formula & symmetry & case & method & volume [Å³/atom] \\
\hline
zirconium disulfide & No. 36 & - & r2SCAN+D3(BJ) & 23.0 \\
ordered Si0.5Ge0.5S2 & No. 7 & superlattice period 2 + 2 & HSE06 & 23.5 \\